Calculated properties

CoPdAgIn (space group Pmmm), +4.5% shear strain between [001] and [010]; PBEsol+DMFT; linear specific heat coefficient γ: 128.28 mJ/(mol K²)